DFT results

Crystal & Space group & Functional & Density of electronic states at ε$_{F}$ [per eV per atom] \\
\hline
SrMgRuGa2 & P4/mmm & DFT-r2SCAN & 0.28 \\
Ta-V-W compound Ta$_{6}$VW$_{5}$ & Immm & DFT-r2SCAN & 0.66 \\
Ni-Zn-Sn compound Ni$_{6}$Zn$_{5}$Sn & Cmmm & DFT-r2SCAN & 0.38 \\
Gd-Ru-Sn compound GdRu$_{4}$Sn$_{6}$ & I$\bar{4}$2m & DFT-r2SCAN & 0.58 \\
Sc$_{6}$GeTe$_{3}$Se$_{2}$ & C2/m & DFT-r2SCAN & 0.50 \\
Ba-Ir-Pd-In compound BaIrPdIn$_{2}$ & P4/nmm & DFT-r2SCAN & 0.57 \\
La-Ru compound La$_{2}$Ru & C2/m & r2SCAN+rVV10 & 0.64 \\
Mg-Zn compound MgZn$_{5}$ & Cmmm & DFT-r2SCAN & 0.27 \\
Sr-Ir-Al compound SrIrAl$_{6}$ & P4/mmm & DFT-r2SCAN & 0.32 \\
ScZr2NiCu2In3 & Amm2 & DFT-r2SCAN & 0.47 \\
LaMoRuP$_{2}$ (lanthanum molybdenum ruthenium phosphide) & I$\bar{4}$m2 & DFT-r2SCAN & 0.65 \\
Y2ScZr & P4mm & DFT-r2SCAN & 1.30 \\